Computed values

As1 Ti1 Zr1 (001) surface (I4/mmm) by r2SCAN meta-GGA => surface energy 1.89 J/m2
Pd5TlAs (P4/mmm), (100) surface, ending in half a plane of Pd2Tl over Pd3As by r2SCAN meta-GGA => surface energy 1.28 J/m2
NiV2Se4 (C2/m), (010) surface, 8.3 Å film by DFT-LDA (remark: doubtful: it includes the strain energy of another functional's geometry) => surface energy 0.87 J/m2
orthorhombic AISe (100) surface, film 3.7 angstroms in thickness by optB88-vdW (remark: doubtful: it includes the strain energy of another functional's geometry) => surface energy 0.38 J/m2